{"formula": "tetragonal TiSn₂O₆", "sg": "P4₂/mnm", "xc": "r2SCAN", "energy of the self-trapped electron level below the conduction band edge [eV]": 0.77, "self-trapping energy of the electron polaron [eV]": 0.16}